DFT results

DFT (r2SCAN) gives C$_{3}$O$_{2}$Y$_{8}$ in C2/m a reflectance (λ = 450 nm) of 32 %, a reflectance (λ = 550 nm) of 35 %, a reflectance (λ = 633 nm) of 37 % and a reflectance (λ = 650 nm) of 36 %.